Simulation summary

According to PET-MAD-S 1.6 (machine-learned potential), Bi2GeS (I-42d, no. 122) (at the lattice parameters of Tl2GeS) (remark: without LO-TO splitting) has a highest Γ-point phonon frequency of 194 cm-1. According to r2SCAN+U+rVV10, TlMnVBr6 (C2) has an energy above the convex hull of 43 meV/atom, a ρ_calc of 4.67 g/cm3 and a SOC-corrected formation energy of -1.045 eV atom⁻¹. According to r²SCAN, Mn2PdN (Pmmn, no. 59) has a nearest-neighbour Mn–N distance of 2.02 angstrom and a nearest-neighbour Mn–Pd distance of 2.67 angstrom. According to HSE, Sr2Ca2Ru2O9 (P321, no. 150) has an E_f of -2.12 eV atom⁻¹. At the r²SCAN level, Zr3Au4Sn4 (P-43m, no. 215) shows a net magnetization of 0.00 μB per atom. According to PBEsol+SOC, NiRh2 (I4/mmm) (on the lattice of IrRh2) has a net magnetization of 0.29 μB per atom. At the GGA-PBEsol level, Pb3FeNb2O9 (P-3m1) shows an E_f of -1.88 eV atom⁻¹. According to r2SCAN+rVV10 shifted to the HSE06 gap, Ba6RhN2Br3 (C2/m, no. 12) has a RI (long-wavelength limit) of 2.60, a high-frequency dielectric constant ε∞ of 6.74, a RI at 589 nm of 3.25, a birefringence Δn at long wavelengths of 0.129, a double refraction for 589 nm light of 0.586 and a threshold energy for direct absorption of 1 per micrometer of 1.94 eV.